Calculated properties

Q: What does WC give for In2SbTe [P4/mmm]?
A: The volume of the conventional unit cell (Z = 1) is 114.6 Å³ and the volume per atom is 28.66 Å³.